monoclinic RhCuTe4 [P2/m]; PBEsol+DMFT; electronic heat capacity coefficient γ 4.992 mJ/(mol K²)
cubic Ti6GaSi [Pm-3]; PBEsol+DMFT; electronic heat capacity coefficient γ 33.704 mJ/(mol K²)
orthorhombic Sc2TaMn2 [Cmmm]; PBEsol+DMFT; electronic heat capacity coefficient γ 22.115 mJ/(mol K²)
orthorhombic FePd2Se2 [Ibam]; PBEsol+DMFT; electronic heat capacity coefficient γ 9.135 mJ/(mol K²)
Fe5B2Si [I4/mcm]; PBEsol+DMFT; electronic heat capacity coefficient γ 74.736 mJ/(mol K²)
rhombohedral TiZr4 [R-3m]; PBEsol+DMFT; electronic heat capacity coefficient γ 25.340 mJ/(mol K²)
tetragonal NbVFe2 [P4/mmm], (110) facet, 3.9 Å thin film; PBEsol+DMFT; electronic heat capacity coefficient γ 27.212 mJ/(mol K²)
tetragonal Nb2CoIrNi8 [P-4m2], -1.6% uniaxial deformation along [100]; PBEsol+DMFT; electronic heat capacity coefficient γ 121.8 mJ/(mol K²)
orthorhombic Ca3Cu2O5 [Immm], (010) in-plane biaxial strain of -1%; PBEsol+DMFT (remark: doubtful: the run may have ended in a false, metastable or unconverged electronic or spin state); electronic heat capacity coefficient γ 24.41 mJ/(mol K²)
Ti2PSe2, sheet; PBEsol+DMFT; electronic heat capacity coefficient γ 5.260 mJ/(mol K²)
cubic La6NiSn2 [Fm-3m], (111) facet, 5.9 Å thin film; PBEsol+DMFT; electronic heat capacity coefficient γ 55.674 mJ/(mol K²)
Co3In2Ge [Cmmm]; PBEsol+DMFT; electronic heat capacity coefficient γ 15.042 mJ/(mol K²)